DFT results

Calculations on ZrGe3 (Cmcm) with r2SCAN yield a Zr 4d partial density of states at the Fermi level per eV per Zr atom of 0.38, a Ge 4s partial density of states at the Fermi level per eV per Ge atom of 0.038 and a Ge 4p partial density of states at the Fermi level per eV per Ge atom of 0.14. Calculations on Y4Ir7Ge6 (Im-3m, No. 229) with r2SCAN yield an Y 4d partial density of states at the Fermi level per eV per Y atom of 0.36, an Ir 5d partial density of states at the Fermi level per eV per Ir atom of 0.35, a Ge 4s partial density of states at the Fermi level per eV per Ge atom of 0.008 and a Ge 4p partial density of states at the Fermi level per eV per Ge atom of 0.13.